DFT results

Formula & Space group & System & Theory & Remark & Result \\
\hline
KBr (100)/Rb₂CaH₄ (001), lattice match 2 & - & - & r²SCAN+rVV10 with HSE06 band edges & - & valence-band edge of KBr above that of Rb₂CaH₄ -1.45 eV; conduction-band edge of KBr above that of Rb₂CaH₄ -0.361 eV \\
CdHf₃C & Cmcm & - & GGA-PBEsol & without LO-TO splitting & highest Γ-point phonon frequency 610 cm-1 \\
Sn₂MnTlCl₈ & P-1 & - & r²SCAN+U+rVV10 & - & E_above_hull 122 meV per atom; D_calc 4.04 g/cm³; formation energy E_f calculated with spin–orbit coupling (SOC) -1.157 eV/atom \\
Ga₄HgAs₄S & R3m & temperature: 600 K & r²SCAN & - & lattice thermal conductivity along the a axis within a single 100 nm grain 3.2 W/m·K; intragrain lattice thermal conductivity along b for a grain size of 100 nm 3.2 W/m·K; c-axis lattice thermal conductivity of a single 100 nm grain 0.64 W/m·K \\
MgYRbTe₃ & Cmcm & - & r²SCAN+rVV10 & - & Vzz(Mg) -0.84 ×10²¹ V/m²; asymmetry parameter of the electric field gradient at Mg 0.26; Mg quadrupolar coupling magnitude 4.03 MHz; highest ν_NQR(Mg) 1.19 MHz \\
BiTi₅ & P-62m & - & r²SCAN+rVV10 & - & largest site-resolved magnetic moment 0.53 μ_B; μ_0M_s 0.01 T; magnitude of the spin polarisation P at the Fermi energy 14 %; energy advantage of parallel spin alignment over the best alternative arrangement -15 meV per magnetic atom \\
ZnRh₅Ca₂B₂ & P4/mbm & - & r²SCAN & - & V/N 13.8 Å^3/atom \\
huntite CaMg₃C₄O₁₂ & - & substitutional Al impurity at the Mg site (AlMg) & HSE & - & (+/0) defect level above the top of the valence band 5.78 eV; (+/0) defect level below the bottom of the conduction band 1.26 eV; (0/-) defect level above the top of the valence band 6.07 eV; (0/-) defect level below the bottom of the conduction band 0.97 eV; (-/2-) defect level above the top of the valence band 6.23 eV; (-/2-) defect level below the bottom of the conduction band 0.80 eV \\